Calculated properties

orthorhombic KNbO3 (No. 38) | r²SCAN | total infrared intensity: 9306 km/mol | highest polar longitudinal frequency: 826 cm-1